Pb2AsVO6 (Pmm2) by LAK (remark: another spin order may be lower) -> total magnetic moment 0.56 μB/formula unit
Ta2GaC MAX phase (P63/mmc) by DFT (r2SCAN) -> total magnetic moment 0.00 μB/formula unit
Cs2RuClBr5 (I4mm) by HSE12s (remark: other calculations of this phase find no net moment) -> total magnetic moment 2.00 μB/formula unit
KCaSbO4 (Pbcn) by DFT (r2SCAN) -> total magnetic moment 0.00 μB/formula unit
Ni2Ir (P-6m2) by DFT (LDA) (remark: another spin order may be lower) -> total magnetic moment 0.76 μB/formula unit
CaCr2O6 (C2/m) by DFT (PBEsol) (remark: other calculations of this phase find no net moment) -> total magnetic moment 2.00 μB/formula unit
MnGaF5 (Cmcm) by DFT (r2SCAN) -> total magnetic moment 0.00 μB/formula unit
V4Mn2Ni3O18 (P-1) by DFT (r2SCAN) (remark: another spin order may be lower) -> total magnetic moment 10.0 μB/formula unit